Computed values

tetragonal SnMgAg2S4 in I-4, Al incorporated on the Sn sublattice (Al_Sn) | r2SCAN with HSE06 band edges | number of singly occupied orbitals in the 0 charge state 1 | number of singly occupied orbitals in the -1 charge state 0.00
a-Si21.6B9Ca7.3Y2.8O41.5N17.8 | r2SCAN+rVV10 (remark: a learned potential made the glass) | v_L 6.49 km s⁻¹ | shear wave velocity 3.51 km s⁻¹
(010)-oriented orthorhombic BiPd4As3 surface in Imm2, 12.0 Å thick layer | r2SCAN+SOC | density of states N(E) averaged over approximately E_F ± 0.2 eV 0.516 states/eV per atom
monoclinic RbSb2 in C2/m, Se incorporated on the Sb sublattice (Se_Sb), on the 4i (0.43, 0, 0.18) site | HSE06 | ε(+1/0) − E_v 0.36 eV | E_c − ε(+1/0) 0.52 eV | ε(0/−1) − E_v 0.41 eV | E_c − ε(0/−1) 0.47 eV